NiP$_{2}$Se$_{6}$ in C2 was studied in HSE06 with spin–orbit coupling, where its undoped Seebeck coefficient along the third-best conducting direction at 300 K equals -764 μV/K, its undoped Seebeck coefficient along the third-best conducting direction at 600 K equals -502 μV/K and its undoped Seebeck coefficient along the third-best conducting direction at 900 K equals -366 μV/K.
AuO$_{8}$RbSe$_{2}$ in C2/m was studied in r2SCAN with spin–orbit coupling (remark: The holes are so heavy that they may hop rather than move in bands, which the calculation assumes), where its S (undoped, 900 K) equals -624 μV/K.
Ag$_{2}$O$_{7}$P$_{2}$Pd in C2/c was studied in r2SCAN with spin–orbit coupling (remark: The undoped crystal's own electrons and holes change the coefficient by 10 μV/K or more up to 10¹⁸ per cm³ at 900 K, and the second set's often at heavier doping and lower temperature too. Those values hang on the gap, and on giving electrons and holes the same relaxation time. r2SCAN usually makes a gap too narrow. HSE06 gives these bands a gap of 3.13 eV), where its intrinsic Seebeck coefficient along the direction of highest electrical conductivity at 900 K equals -429 μV/K, its intrinsic Seebeck coefficient along the second most conductive axis at 900 K equals -373 μV/K and its undoped Seebeck coefficient along the third-best conducting direction at 900 K equals 245 μV/K.
Within r2SCAN with spin–orbit coupling, LaP$_{7}$ in P2$_{1}$/c (remark: The undoped crystal's own electrons and holes change the coefficient by 10 μV/K or more up to 10¹⁹ per cm³ at 900 K, and the second set's often at heavier doping and lower temperature too. Those values hang on the gap, and on giving electrons and holes the same relaxation time. r2SCAN usually makes a gap too narrow. HSE06 gives these bands a gap of 1.43 eV) is found to have an intrinsic Seebeck coefficient along the direction of highest electrical conductivity at 600 K of -622 μV/K, an intrinsic Seebeck coefficient along the direction of highest electrical conductivity at 900 K of -475 μV/K, an intrinsic Seebeck coefficient along the second most conductive axis at 600 K of 273 μV/K, an intrinsic Seebeck coefficient along the second most conductive axis at 900 K of 81 μV/K, an undoped Seebeck coefficient along the third-best conducting direction at 600 K of -114 μV/K and an undoped Seebeck coefficient along the third-best conducting direction at 900 K of -104 μV/K.
Within r2SCAN with spin–orbit coupling, La$_{4}$N$_{2}$S$_{3}$ in C2/m is found to have a S (undoped, 900 K) of -394 μV/K.
Within HSE06, In$_{7}$Te$_{10}$ in R32 is found to have a thermoelectric power of the undoped crystal parallel to the a axis at 900 K of -396 μV/K and a Seebeck coefficient along c at zero doping and T = 900 K of -640 μV/K.
Within HSE06 with spin–orbit coupling, PtSeSn in Pca2$_{1}$ is found to have a thermoelectric power of the undoped crystal parallel to the a axis at 600 K of -340 μV/K, a thermoelectric power of the undoped crystal parallel to the a axis at 900 K of -222 μV/K, an intrinsic Seebeck coefficient along the b axis at 600 K of 92 μV/K, an intrinsic Seebeck coefficient along the b axis at 900 K of 75 μV/K, a Seebeck coefficient along c at zero doping and T = 600 K of -373 μV/K and a Seebeck coefficient along c at zero doping and T = 900 K of -244 μV/K.
Within HSE06 with spin–orbit coupling, rock-salt yttrium monoarsenide is found to have a S (undoped, 300 K) of -12 μV/K, a S (undoped, 600 K) of -21 μV/K and a S (undoped, 900 K) of -26 μV/K.